DFT results

With PBEsol+DMFT, we obtain for Ti2FeSi2 (C2/m) an electronic heat capacity coefficient γ of 7.155 mJ/(mol K²).
Calculations on Ba4CuAgO8 (Cmmm) with PBEsol+DMFT yield an electronic heat capacity coefficient γ of 3.32 mJ/(mol K²).
With PBEsol+DMFT, we obtain for MoZrSi (Pnma) an electronic heat capacity coefficient γ of 3.960 mJ/(mol K²).
With PBEsol+DMFT, we obtain for alpha-VSr2O4 (I4/mmm) (-1.5% biaxial strain in the (100) plane, other dimensions held) an electronic heat capacity coefficient γ of 31.570 mJ/(mol K²).
With PBEsol+DMFT, we obtain for ordered Fe3Al0.25Ga0.75 (Imm2) an electronic heat capacity coefficient γ of 79.20 mJ/(mol K²).
With PBEsol+DMFT, we obtain for FeGaGe (F-43m) an electronic heat capacity coefficient γ of 8.769 mJ/(mol K²).
With PBEsol+DMFT, we obtain for RhSrO3 (Imma) an electronic heat capacity coefficient γ of 22.855 mJ/(mol K²).
Calculations on AuNb2 (P4/nmm) with PBEsol+DMFT yield an electronic heat capacity coefficient γ of 6.804 mJ/(mol K²).
Calculations on Cu8Ni2IrRu (I4/mmm) with PBEsol+DMFT yield an electronic heat capacity coefficient γ of 30.64 mJ/(mol K²).
With PBEsol+DMFT, we obtain for the (100) surface of Al2PtRhLa (P4/nmm) (4.3 Å film) an electronic heat capacity coefficient γ of 6.610 mJ/(mol K²).
Calculations on the (100) surface of ZrNiCuSi2 (I-4m2) (3.7 Å film) with PBEsol+DMFT yield an electronic heat capacity coefficient γ of 4.935 mJ/(mol K²).
Calculations on Zn2RhBa (R3m) with PBEsol+DMFT yield an electronic heat capacity coefficient γ of 3.940 mJ/(mol K²).